| crystal | symmetry | theory | result |
|---|---|---|---|
| AuCoLa2N | P4/mmm, tetragonal | r2SCAN meta-GGA | principal EFG component V_zz at the La site -22.6 ×10²¹ V/m²; electric field gradient asymmetry η at the lanthanum nucleus 0.06; unsigned quadrupole coupling constant (QCC) of La 112 MHz; highest nuclear quadrupole resonance frequency of lanthanum 24.1 MHz; principal EFG component V_zz at the Co site -7.26 ×10²¹ V/m²; electric field gradient asymmetry η at the cobalt nucleus 0.14 |
| Y2Rh2Sn | C2/c | r2SCAN meta-GGA | principal EFG component V_zz at the Y site 5.35 ×10²¹ V/m²; electric field gradient asymmetry η at the yttrium nucleus 0.89; principal EFG component V_zz at the Rh site 10.2 ×10²¹ V/m²; electric field gradient asymmetry η at the rhodium nucleus 0.73; principal EFG component V_zz at the Sn site -7.51 ×10²¹ V/m²; electric field gradient asymmetry η at the tin nucleus 0.38 |
| C18H16FNO2S2 | P-1, triclinic | r2SCAN+rVV10 | principal EFG component V_zz at the N site -8.08 ×10²¹ V/m²; electric field gradient asymmetry η at the nitrogen nucleus 0.05; unsigned quadrupole coupling constant (QCC) of N 3.99 MHz; highest nuclear quadrupole resonance frequency of nitrogen 3.04 MHz; principal EFG component V_zz at the F site 27.2 ×10²¹ V/m²; electric field gradient asymmetry η at the fluorine nucleus 0.16 |
| Tl3BO3 | P6_3/m, hexagonal | r2SCAN meta-GGA | principal EFG component V_zz at the Tl site -16.8 ×10²¹ V/m²; electric field gradient asymmetry η at the thallium nucleus 0.29; principal EFG component V_zz at the B site 2.64 ×10²¹ V/m²; electric field gradient asymmetry η at the boron nucleus 0.00; unsigned quadrupole coupling constant (QCC) of B 2.60 MHz; highest nuclear quadrupole resonance frequency of boron 1.30 MHz |